Within DFT (r2SCAN), Ti₂Pd₆Cu (space group Fmmm, #69) is found to have a reflectance at 450 nm of 57 %, a reflectance at 550 nm of 58 %, a reflectance at 633 nm of 56 % and a reflectance at 650 nm of 56 %.